formula; space group; theory; remark; result
HfZrVN3; P63mc; DFT (r2SCAN); -; "cell volume 129.1 Å³; number of atoms in the cell 12; volume per atom 10.76 Å³"
NaVWO6; Cc; DFT (r2SCAN); -; "unit cell volume (36 atoms) 515.5 Å³; volume per atom 14.32 Å³"
Ta3Pt; Pm-3n; DFT (LDA); -; "conventional cell volume 132.3 Å³; number of formula units Z 2"
BeHg4Te5; I-4; DFT-PBEsol; -; "volume of the unit cell 630.5 Å³; number of formula units Z 2"
CsCdTlCl6; P312; MACE-MPA-0 (machine-learned potential); -; "unit cell volume 336.0 Å³; number of formula units Z 1"
CuAl5; R-3c; DFT-PBEsol; -; "cell volume V (hexagonal axes) 553.9 Å³; number of formula units Z 6; volume per atom 15.39 Å³"
Cs3RbLi2BiAs; P3m1; MACE-MPA-0 (machine-learned potential); -; "unit cell volume 340.5 Å³; number of atoms in the cell 8"
cubic barium chloride; Fm-3m; PET-MAD-S 1.6 (machine-learned potential); -; "conventional cell volume (Z = 4) 395.3 Å³; volume per atom 32.94 Å³"
Li2ZnGe; F-43m; revPBE+D3; -; conventional cell volume (16 atoms) 209.9 Å³
ordered GaP0.5As0.5; R-3m; PET-OMat-S+D3(BJ) (machine-learned potential); -; unit cell volume (hexagonal axes, 24 atoms) 524.1 Å³
Y2Mo2Ge2C; C2/m; DFT (r2SCAN); -; "unit cell volume 253.1 Å³; number of atoms in the cell 14"
Cr6SnSi; Pm-3; MACE-MPA-0 (machine-learned potential); -; cell volume V (8 atoms) 99.46 Å³
Ca2Co3O8; C2/m; DFT (r2SCAN); -; "volume of the conventional unit cell (Z = 2) 287.0 Å³; volume per atom 11.04 Å³"
CuAl4GaO8; R3m; TM; -; unit-cell volume (hexagonal axes, 42 atoms) 398.9 Å³
Sr3SiSe; Imma; DFT (r2SCAN); -; "unit cell volume 741.6 Å³; number of formula units Z 4"
Zr2NiIr; Amm2; DFT (r2SCAN); -; "volume of the conventional unit cell 140.7 Å³; number of atoms in the cell 8; volume per atom 17.59 Å³"
Sc2Te; I4/mmm; DFT-PBEsol; -; "unit-cell volume 262.5 Å³; number of atoms in the cell 12"
Cu3AlNi2O6; C2/m; DFT-PBEsol; doubtful: it relaxed to a cell whose proportions differ from the given one's by over 8%; "unit-cell volume 240.6 Å³; number of formula units Z 2"
BaNiOSe; Cmcm; DFT-PBE; -; "unit cell volume 328.3 Å³; number of formula units Z 4; volume per atom 20.52 Å³"
ZnAs2F12; P-1; PET-MAD-S 1.6+D3(BJ) (machine-learned potential); -; "conventional cell volume (15 atoms) 179.3 Å³; volume per atom 11.96 Å³"
Ag3AlGa2O6; C2/m; DFT-PBEsol; -; unit cell volume (Z = 2) 278.1 Å³
Sc5Cu4Al; P4/mmm; DFT-PBEsol; -; "volume of the unit cell 170.2 Å³; number of formula units Z 1"
SiZr5N6; C2/m; DFT (LDA); -; cell volume V (Z = 2) 266.1 Å³
MoAl2Cu3; C2; PET-OMat-S (machine-learned potential); -; "unit-cell volume (12 atoms) 164.7 Å³; volume per atom 13.73 Å³"
Ta2Nb3C5; P-6m2; DFT-PBEsol; -; "conventional cell volume 113.2 Å³; number of formula units Z 1"
IrAgZn2; P4/mmm; DFT (r2SCAN); -; "cell volume 57.08 Å³; number of formula units Z 1; volume per atom 14.27 Å³"
Tl2SnTe5; I4/mcm; r²SCAN+rVV10; -; "unit cell volume 1068 Å³; number of formula units Z 4; volume per atom 33.39 Å³"
Mg2CrBi; I4/mmm; r²SCAN+rVV10; -; "conventional cell volume 176.9 Å³; number of atoms in the cell 8"
Tl-2201 (Tl2Ba2CuO6); I4/mmm; DFT (r2SCAN); -; "cell volume V 352.2 Å³; number of atoms in the cell 22"
Cr4In; P-1; DFT-PBEsol; doubtful: it relaxed to a cell whose proportions differ from the given one's by over 8%; "unit cell volume 64.05 Å³; number of formula units Z 1"
RbNa2Bi; Pmmn; r²SCAN+rVV10; -; "unit cell volume 297.4 Å³; number of formula units Z 2; volume per atom 37.18 Å³"
Bi2SbS2; C2/m; DFT-PBEsol; -; "cell volume V 534.5 Å³; number of atoms in the cell 20; volume per atom 26.73 Å³"